Simulation summary

At the DFT (LDA) level, Sr2TiMnO6 [P4/mmm] (remark: not the ground state) shows a volume of the conventional unit cell (Z = 1) of 110.2 Å³.
According to DFT (r2SCAN), Ca1 Cd1 Li1 [Pnma] has a cell volume V (Z = 4) of 309.2 Å³ and a volume per atom of 25.77 Å³.
According to r²SCAN+D3(BJ), C3H5N3O4 [Cc] has a cell volume V of 547.7 Å³ and a number of formula units Z of 4.
According to DFT (r2SCAN), Ba5 N1 Pt1 [C2/c] has a unit-cell volume (28 atoms) of 1421 Å³ and a volume per atom of 50.76 Å³.
According to DFT (r2SCAN), SrCrIrP2 [I-4m2] has a cell volume V of 185.8 Å³ and a number of atoms in the cell of 10.
At the DFT (r2SCAN) level, Ca2 K1 Rb1 Sb2 [P4mm] shows a unit-cell volume of 240.9 Å³ and a number of formula units Z of 1.
According to r²SCAN-L, Cs2 F4 K1 Tl1 [Cm] has a unit-cell volume of 389.0 Å³, a number of atoms in the cell of 16 and a volume per atom of 24.31 Å³.
At the PET-MAD-S 1.6 (machine-learned potential) level, Al1 Ga2 Rh3 Th3 [Amm2] shows a unit cell volume of 367.2 Å³, a number of formula units Z of 2 and a volume per atom of 20.40 Å³.